compound & symmetry & functional & result \\
\hline
InZn$_2$Ni & Cmcm & r2SCAN & worst-axis resistivity scaling figure of merit ρ$_0$ × λ 18.6 ×10⁻¹⁶ Ω m² \\
L11 PtCu & R-3m & r2SCAN & worst-axis resistivity scaling figure of merit ρ$_0$ × λ 15.5 ×10⁻¹⁶ Ω m² \\
W6B4C & Pbam & r2SCAN & worst-axis resistivity scaling figure of merit ρ$_0$ × λ 34.4 ×10⁻¹⁶ Ω m² \\
Pd$_5$FeP & P4/mmm & r2SCAN & worst-axis resistivity scaling figure of merit ρ$_0$ × λ 48.4 ×10⁻¹⁶ Ω m² \\
BiInSr & Pnma & r²SCAN+rVV10 & worst-axis resistivity scaling figure of merit ρ$_0$ × λ 183 ×10⁻¹⁶ Ω m² \\
PdYb$_3$ & Pnma & r2SCAN & worst-axis resistivity scaling figure of merit ρ$_0$ × λ 49.8 ×10⁻¹⁶ Ω m² \\
AlMn$_5$W$_2$B$_2$ & P4/mbm & r2SCAN & worst-axis resistivity scaling figure of merit ρ$_0$ × λ 27.7 ×10⁻¹⁶ Ω m²; degree of transport spin polarisation -2 % \\
Al$_3$Ag$_2$NiZrSc$_2$ & Amm2 & r2SCAN & worst-axis resistivity scaling figure of merit ρ$_0$ × λ 26.1 ×10⁻¹⁶ Ω m² \\
AlAg$_2$PdY$_4$ & R$\bar{3}$m & r2SCAN & worst-axis resistivity scaling figure of merit ρ$_0$ × λ 18.3 ×10⁻¹⁶ Ω m² \\
TiZr$_6$Sb$_2$ & P$\bar{6}$2m & r2SCAN & worst-axis resistivity scaling figure of merit ρ$_0$ × λ 69.4 ×10⁻¹⁶ Ω m² \\
V$_2$TaTi$_2$B$_6$ & Cmmm & r2SCAN & worst-axis resistivity scaling figure of merit ρ$_0$ × λ 26.7 ×10⁻¹⁶ Ω m² \\
Al$_5$Ir$_3$Y$_2$ & Cmc2$_1$ & r2SCAN & worst-axis resistivity scaling figure of merit ρ$_0$ × λ 50.5 ×10⁻¹⁶ Ω m² \\
BiBa$_2$ & Pnma & r²SCAN+rVV10 & worst-axis resistivity scaling figure of merit ρ$_0$ × λ 687 ×10⁻¹⁶ Ω m²; degree of transport spin polarisation -21 % \\
PdNiLaSbAs & P4/nmm & r2SCAN & worst-axis resistivity scaling figure of merit ρ$_0$ × λ 44.3 ×10⁻¹⁶ Ω m² \\
Ti$_2$Hf$_4$C$_3$S$_3$ & C2/c & r2SCAN & worst-axis resistivity scaling figure of merit ρ$_0$ × λ 63.2 ×10⁻¹⁶ Ω m² \\
Cu2SeS & P-4m2 & r2SCAN & worst-axis resistivity scaling figure of merit ρ$_0$ × λ 11.9 ×10⁻¹⁶ Ω m² \\
Sr3Au2Ge4 & C2/m & r2SCAN & worst-axis resistivity scaling figure of merit ρ$_0$ × λ 74.9 ×10⁻¹⁶ Ω m² \\
In$_{11}$Se$_{16}$ & P$\bar{4}$m2 & r²SCAN+rVV10 & worst-axis resistivity scaling figure of merit ρ$_0$ × λ 80.0 ×10⁻¹⁶ Ω m² \\
SnAg$_2$Sc$_8$ & C2/m & r2SCAN & worst-axis resistivity scaling figure of merit ρ$_0$ × λ 69.5 ×10⁻¹⁶ Ω m² \\
BaFeRuP2 & I-4m2 & r2SCAN & worst-axis resistivity scaling figure of merit ρ$_0$ × λ 118 ×10⁻¹⁶ Ω m² \\
Al$_8$Cu$_4$Ba & I4/mmm & r2SCAN & worst-axis resistivity scaling figure of merit ρ$_0$ × λ 18.4 ×10⁻¹⁶ Ω m² \\
AuTa$_2$ & P4$_2$/mnm & r2SCAN & worst-axis resistivity scaling figure of merit ρ$_0$ × λ 32.1 ×10⁻¹⁶ Ω m² \\
Zn$_6$Ni$_5$Co & Cmmm & r2SCAN & worst-axis resistivity scaling figure of merit ρ$_0$ × λ 22.0 ×10⁻¹⁶ Ω m² \\
La3As2 & R-3m & r²SCAN+rVV10 & worst-axis resistivity scaling figure of merit ρ$_0$ × λ 183 ×10⁻¹⁶ Ω m² \\